First-principles data

At the PET-MAD-S 1.6 (machine-learned potential) level, ordered Sn0.2Si0.8C (P3m1, No. 156) shows a cell volume per atom of 11.5 Å3/atom.